Simulation summary

Within DFT (PBE), Bi₄PO₄Cl [C2/m, No. 12] is found to have a unit cell volume of 390.5 Å³ and a number of formula units Z of 2.
Within r²SCAN+rVV10, Nb₄Ru₂PdTe₁₂ [C2/m, No. 12] is found to have a unit cell volume (38 atoms) of 1001 Å³.